DFT-r2SCAN predicts that PuP (Fm-3m) has a volume of the unit cell of 187.6 Å³ and a number of formula units Z of 4.